crystal	symmetry	method	result
YBO3	R-3c	HSE06	unit cell volume (hexagonal axes, Z = 6) 355.8 Å³
Ni2Ge	P63/mmc	PBEsol	unit-cell volume 68.58 Å³; number of atoms in the cell 6; volume per atom 11.43 Å³
CoCu	P-3m1	r2SCAN	volume of the conventional unit cell 66.60 Å³; number of atoms in the cell 6
Mg15Zn4O19	R-3	HSE06	cell volume (hexagonal axes) 2139 Å³; number of atoms in the cell 228
B4AlSb2PAs2	Imm2	BEEF-vdW	conventional cell volume (20 atoms) 342.5 Å³; volume per atom 17.13 Å³
Mg4TeO7	F-43m	PBEsol	unit cell volume 636.0 Å³; number of formula units Z 4
Cu3VO4	I-42m	PET-OMAD-S (machine-learned potential)	unit cell volume 180.1 Å³; number of formula units Z 2
VFeH	Pmma	r2SCAN	unit-cell volume (6 atoms) 53.70 Å³; volume per atom 8.950 Å³
MgGeO3	C2/m	LDA	unit-cell volume (20 atoms) 200.1 Å³
Cu3In2GaO6	C2/m	WC	conventional cell volume (Z = 2) 308.6 Å³; volume per atom 12.86 Å³
B2 CoAl	Pm-3m	LDA	volume of the conventional unit cell (Z = 1) 21.81 Å³
In5Ga3Bi8	C2/m	r2SCAN	unit cell volume 925.6 Å³; number of formula units Z 2
GaSbO4	I41md	r2SCAN+rVV10	unit cell volume (Z = 4) 256.3 Å³
Ge2SeBr2	Cm	r2SCAN+rVV10	unit cell volume 267.4 Å³; number of formula units Z 2
Na2SrPbBr6	R3	r2SCAN	unit cell volume (hexagonal axes, 30 atoms) 1009 Å³; volume per atom 33.63 Å³
BaMgPdZn	Cm	HSE06	volume of the conventional unit cell 216.0 Å³; number of atoms in the cell 8